DFT results

| Crystal | Space group | Theory | Result |
|---|---|---|---|
| α-OSn | No. 129 | PBEsol | cell volume V 68.76 Å³; number of atoms in the cell 4 |
| monoclinic BiIS | No. 11 | optB88-vdW | cell volume V 210.4 Å³; number of formula units Z 2 |